Calculated properties

Within r²SCAN, LaGaIn2O6 (lanthanum gallium indium oxide) (space group R-3) is found to have a frequency of the lowest Γ-point optical mode (negative values denote imaginary frequencies) of 101.3 cm⁻¹, an average ε_∞ of 3.869, a directionally averaged long-wavelength refractive index of 1.967 and a birefringence (n_e − n_o) of -0.044.
Within r²SCAN, K4RuO5 (potassium ruthenium oxide) (space group C2) is found to have a magnetic moment per atom of 0.00 μB/atom.